Simulation summary

r²SCAN predicts that Ni₇GaGe₂ [I4/mmm, tetragonal] has a reflectance at 450 nm of 49 %, a reflectance at 550 nm of 58 %, a reflectance at 633 nm of 63 % and a reflectance at 650 nm of 64 %. r2SCAN+rVV10 gives Tl₂BiAuCl₆ [P1, triclinic] an Au–Cl nearest-neighbor distance of 2.30 Å, a Bi–Cl nearest-neighbor distance of 2.58 Å and a Tl–Cl nearest-neighbor distance of 3.09 Å. DD-RSH-CAM gives GaAsS4 [I-4] (on the lattice of InAsS4) a calculated minimum direct band gap of 3.963 eV. r²SCAN predicts that FeB-type TiSi [Pnma] (+0.5% biaxial strain in the (001) plane) has a density of states within about 0.2 eV of the Fermi energy of 0.276 states/eV per atom, a strain-induced change in total energy of 0.745 meV atom⁻¹ and a mean biaxial stress (tension positive) of 1.636 GPa. r²SCAN predicts that SrAgZnGa2 [I-4m2] has a volume per atom of 21.0 A^3/atom. r²SCAN predicts that MgHfZr [P4/nmm, tetragonal] has a closest Mg–Mg contact distance of 3.13 Å, a closest Hf–Hf contact distance of 3.14 Å and a Hf–Zr nearest-neighbor distance of 3.16 Å. BEEF-vdW gives ordered Rb₀.₅Li₀.₅Br [R-3m, rhombohedral] a calculated energy gap of 4.20 eV. r²SCAN predicts that Ta₂W₃ [P4/mmm, tetragonal] has a shear modulus G of 99.6 GPa, an E-modulus of 266 GPa, a ν of 0.34, a mass per unit volume of 18.3 g/cm³, a bulk modulus of elasticity of 271 GPa and a universal elastic anisotropy index of 0.10. As measured, Ta0.4W0.6 (alloy, Im-3m) has a Young's modulus of 290 GPa (polycrystal, powder metallurgy, read from smoothed curve).